Calculated properties

Task: estimate the r²SCAN+rVV10 shifted to the HSE06 gap result for rhombohedral MgNa2GeBr6 in R3, No. 146.
Answer: static refractive index n(0) 1.99, high-frequency dielectric constant ε∞ 3.97, refractive index at 589 nm 2.07, long-wavelength birefringence 0.002, birefringence (λ = 589 nm) 0.000 and νd 16

Q: What does r²SCAN shifted to the HSE06 gap with spin–orbit coupling give for cubic AuAsF6 in F-43m, No. 216?
A: The static refractive index n(0) is 1.54, the high-frequency dielectric constant ε∞ is 2.37, the refractive index at 589 nm is 1.56, the lowest photon energy with direct absorption coefficient α_dir ≥ 1 μm⁻¹ is 3.20 eV, the calculated excess of the optical onset over the energy gap is 0.66 eV and the lowest photon energy with direct absorption coefficient α_dir ≥ 10 μm⁻¹ is 4.49 eV.

Task: estimate the r²SCAN shifted to the HSE06 gap result for cubic RbFr2AsF6 in Fm-3m, No. 225.
Answer: static refractive index n(0) 1.62, high-frequency dielectric constant ε∞ 2.62, refractive index at 589 nm 1.64, νd 44, lowest photon energy with direct absorption coefficient α_dir ≥ 1 μm⁻¹ 5.91 eV and calculated excess of the optical onset over the energy gap 0.20 eV

Task: estimate the r²SCAN+U+rVV10 shifted to the HSE06 gap result for Cs2RbVBr6 in Fm-3m.
Answer: static refractive index n(0) 1.75, high-frequency dielectric constant ε∞ 3.07, refractive index at 589 nm 1.80, νd 21, lowest photon energy with direct absorption coefficient α_dir ≥ 1 μm⁻¹ 2.97 eV and calculated excess of the optical onset over the energy gap 0.10 eV

Q: What does r²SCAN+rVV10 shifted to the HSE06 gap give for triclinic PdK4P2S8 in P-1, No. 2?
A: The static refractive index n(0) is 2.07, the high-frequency dielectric constant ε∞ is 4.30, the refractive index at 589 nm is 2.16, the long-wavelength birefringence is 0.224, the birefringence (λ = 589 nm) is 0.285 and the νd is 15.

Task: estimate the r²SCAN+rVV10 shifted to the HSE06 gap result for monoclinic BiAg3Cl7 in Cm, No. 8.
Answer: static refractive index n(0) 2.60, high-frequency dielectric constant ε∞ 6.78, refractive index at 589 nm 1.90, long-wavelength birefringence 0.731, birefringence (λ = 589 nm) 0.280 and lowest photon energy with direct absorption coefficient α_dir ≥ 1 μm⁻¹ 0.89 eV

Q: What does r²SCAN+rVV10 shifted to the HSE06 gap give for RbInPo2 in I4/mcm?
A: The static refractive index n(0) is 2.86, the high-frequency dielectric constant ε∞ is 8.18, the refractive index at 589 nm is 3.72, the long-wavelength birefringence is 0.342, the birefringence (λ = 589 nm) is 0.429 and the lowest photon energy with direct absorption coefficient α_dir ≥ 1 μm⁻¹ is 1.99 eV.

Task: estimate the r²SCAN+U+rVV10 shifted to the HSE06 gap result for orthorhombic CrOF in Pmmn, No. 59.
Answer: static refractive index n(0) 1.93, high-frequency dielectric constant ε∞ 3.71, refractive index at 589 nm 1.97, long-wavelength birefringence 0.229, birefringence (λ = 589 nm) 0.272 and νd 28

Q: What does r²SCAN+rVV10 shifted to the HSE06 gap give for trigonal Li2SeBr6 in P-31m, No. 162?
A: The static refractive index n(0) is 2.45, the high-frequency dielectric constant ε∞ is 6.02, the refractive index at 589 nm is 2.76, the long-wavelength birefringence is 0.075, the birefringence (λ = 589 nm) is 0.119 and the νd is 5.0.

Q: What does r²SCAN+rVV10 shifted to the HSE06 gap give for triclinic C4H22Cl3O10Pr in P-1, No. 2?
A: The static refractive index n(0) is 1.59, the high-frequency dielectric constant ε∞ is 2.54, the refractive index at 589 nm is 1.61, the long-wavelength birefringence is 0.019, the birefringence (λ = 589 nm) is 0.019 and the νd is 62.

Q: What does r²SCAN+U shifted to the HSE06 gap give for U3O8 in Cmmm?
A: The static refractive index n(0) is 2.22, the high-frequency dielectric constant ε∞ is 4.92, the refractive index at 589 nm is 2.31, the long-wavelength birefringence is 0.172, the birefringence (λ = 589 nm) is 0.200 and the lowest photon energy with direct absorption coefficient α_dir ≥ 1 μm⁻¹ is 2.76 eV.

Q: What does r²SCAN shifted to the HSE06 gap give for monoclinic Sc2MnRb2S6 in C2/m, No. 12?
A: The static refractive index n(0) is 2.59, the high-frequency dielectric constant ε∞ is 6.71, the refractive index at 589 nm is 2.75, the long-wavelength birefringence is 0.364, the birefringence (λ = 589 nm) is 0.454 and the lowest photon energy with direct absorption coefficient α_dir ≥ 1 μm⁻¹ is 1.39 eV.